Computed values

- NiCo₃ [Pmmn]: TASK magnetic moment per formula unit 6.10 μB
- Ni₂FeTe₄ [C2/m]: optB88-vdW magnetic moment per formula unit 0.70 μB
- CrTl₂CsTe₃ [Pm]: r²SCAN (remark: the magnetic order is undecided) magnetic moment per formula unit 3.00 μB
- Sc5Ir3 [P63/mcm]: r²SCAN magnetic moment per formula unit 0.00 μB
- Sn₄RhLa₂ [P-1]: r²SCAN magnetic moment per formula unit 0.00 μB
- BaGa₁₂O₁₉ (barium hexagallate) [P6₃mc]: r²SCAN magnetic moment per formula unit 0.00 μB
- TiH₃ (titanium trihydride) [Pm-3n]: LDA magnetic moment per formula unit 0.00 μB
- SrLiSb [Pnma]: PBE magnetic moment per formula unit 0.00 μB
- CrW₃P₆O₂₄ [P1]: r2SCAN+U magnetic moment per formula unit 0.00 μB
- Fe₄Mn [R-3m]: WC magnetic moment per formula unit 9.35 μB
- KPb2FeO6 [Pm]: r2SCAN+U magnetic moment per formula unit 0.00 μB
- Fe₃Zr₂Si [P6₃/mmc]: r²SCAN magnetic moment per formula unit 4.42 μB